Calculated properties

formula, space group, method, result
La2CuAs3O, Pnma, DFT (r2SCAN), O quadrupolar coupling constant CQ (absolute value) 0.484 MHz; O NQR frequency ν_NQR (highest line) 0.145 MHz
MgPtZn2, I4/mmm, DFT (r2SCAN), Zn quadrupolar coupling constant CQ (absolute value) 10.7 MHz; Zn NQR frequency ν_NQR (highest line) 3.22 MHz
Ti2V3Mn, R-3m, DFT (r2SCAN), V quadrupolar coupling constant CQ (absolute value) 2.35 MHz; V NQR frequency ν_NQR (highest line) 0.503 MHz; electric field gradient Vzz at Mn 3.84 ×10²¹ V/m²; ηQ(Mn) 0.00; Mn quadrupolar coupling constant CQ (absolute value) 30.6 MHz; Mn NQR frequency ν_NQR (highest line) 9.19 MHz
RbNiPuSe3, P21/m, r²SCAN+rVV10, Ni quadrupolar coupling constant CQ (absolute value) 17.4 MHz; Ni NQR frequency ν_NQR (highest line) 8.71 MHz
Li6AmO6, R-3m, DFT (r2SCAN), O quadrupolar coupling constant CQ (absolute value) 3.32 MHz; O NQR frequency ν_NQR (highest line) 0.976 MHz
Ca6MnN5, P63/mcm, DFT (r2SCAN), Mn quadrupolar coupling constant CQ (absolute value) 10.9 MHz; Mn NQR frequency ν_NQR (highest line) 3.26 MHz
Cr2TiO8, C2/c, r²SCAN+rVV10, Ti quadrupolar coupling constant CQ (absolute value) 10.7 MHz; Ti NQR frequency ν_NQR (highest line) 2.06 MHz
NiHf2N2, I4/mmm, DFT (r2SCAN), Hf quadrupolar coupling constant CQ (absolute value) 707 MHz; Hf NQR frequency ν_NQR (highest line) 151 MHz; electric field gradient Vzz at N 2.52 ×10²¹ V/m²; ηQ(N) 0.00; N quadrupolar coupling constant CQ (absolute value) 1.25 MHz; N NQR frequency ν_NQR (highest line) 0.934 MHz
Ca2YBiO6, R-3, DFT (r2SCAN), O quadrupolar coupling constant CQ (absolute value) 5.25 MHz; O NQR frequency ν_NQR (highest line) 1.56 MHz
HfTi2InB, P4/mmm, DFT (r2SCAN), Ti quadrupolar coupling constant CQ (absolute value) 76.0 MHz; Ti NQR frequency ν_NQR (highest line) 16.3 MHz; electric field gradient Vzz at In 3.18 ×10²¹ V/m²; ηQ(In) 0.14; In quadrupolar coupling constant CQ (absolute value) 59.3 MHz; In NQR frequency ν_NQR (highest line) 9.87 MHz
Sr2LaIn2Sb4, C2/m, r²SCAN+rVV10, La quadrupolar coupling constant CQ (absolute value) 33.3 MHz; La NQR frequency ν_NQR (highest line) 7.10 MHz; electric field gradient Vzz at In 5.71 ×10²¹ V/m²; ηQ(In) 0.92; In quadrupolar coupling constant CQ (absolute value) 107 MHz; In NQR frequency ν_NQR (highest line) 16.5 MHz
La2Cu2O5, P42/m, r²SCAN+U, Cu quadrupolar coupling constant CQ (absolute value) 17.1 MHz; Cu NQR frequency ν_NQR (highest line) 8.56 MHz